Computed values

1. BeF2 (10-11)/NaBr (100): r2SCAN+rVV10 ideal work of separation 0.564 J/m2, shortest nearest-neighbour distance across the interface 2.12 angstrom
2. IrLa4Ca (P21/m, no. 11): r2SCAN cohesive energy Ec including the spin-orbit interaction 4.26 eV per atom
3. Be2Si2Sb3P (C2, no. 5): an optimally tuned hybrid (PBE-based, with a spin-orbit correction) calculated band gap indirectness (E_dir − Eg) from the optimally tuned hybrid 0.23 eV
4. Ta3LaO9 (C2/m, no. 12), Ta_i: r2SCAN with HSE06 band edges (remark: further charges may be stable) (+5/+4) defect level above the top of the valence band 2.95 eV, (+5/+4) defect level below the bottom of the conduction band 0.84 eV
5. GeSe (R-3m, no. 166), +1.2% shear strain between [1-100] and [11-20]: LDA lowest zone-centre optic mode frequency (negative when imaginary) 69.89 1/cm
6. perovskite MnRbF3: PBE+U static dielectric constant κ 9.7 [expt.: static permittivity = 9.02 (300 K, from infrared reflection analysis, infrared reflectivity)]
7. NaScBr3 (P-1): r2SCAN+rVV10 energy above the convex hull 52 meV atom⁻¹, atomisation energy per atom 3.70 eV per atom, mass per unit volume 3.83 g/cm3
8. AlB2-type YB2 (P6/mmm, no. 191): r2SCAN polarization-dependent reflectance difference (250 nm) 8 points
9. Pt3SmB (P4mm, no. 99): r2SCAN total DOS at the Fermi energy calculated with SOC 0.14 per eV per atom
10. BaY2PdO5 (P4/mbm), at 300 K: r2SCAN frequency below which phonons contribute 50% of κL in 100 nm grains 95 1/cm, frequency below which phonons contribute 90% of κL in 100 nm grains 353 1/cm
11. In2TeSe (P-6m2, no. 187): r2SCAN and r2SCAN+rVV10 highest infrared-active longitudinal optical mode frequency 191 1/cm
12. CeS (Fm-3m, no. 225): r2SCAN elastic stiffness constant C33 200 GPa, elastic stiffness constant C44 26.5 GPa, elastic stiffness constant C66 26.5 GPa
13. SnGe4Te4Se (R3m): r2SCAN+rVV10 shifted to the HSE06 gap calculated blueshift of the absorption onset from the bandgap 0.14 eV, direct optical absorption onset E_onset at 10 μm⁻¹ 1.14 eV, direct absorption coefficient at 589 nm 98 per μm, ideal solar cell efficiency η (thickness L = 0.5 μm, direct absorption) 22.1 %
14. AuNiRhTa (I-4m2, no. 119): PBEsol calculated band gap 0.00 eV
15. VHfSrO5 (C2/c, no. 15): r2SCAN+U (remark: elastically unstable) C44 16.7 GPa, C55 70.7 GPa, C66 22.9 GPa, C15 41.3 GPa, C25 2.2 GPa, C35 -14.3 GPa
16. Zn3Mg2SeS4 (I-4m2, no. 119), Li_Mg: HSE06 (remark: further charges may be stable) (0/−1) defect level above the top of the valence band 0.61 eV, (0/−1) defect level below the bottom of the conduction band 2.92 eV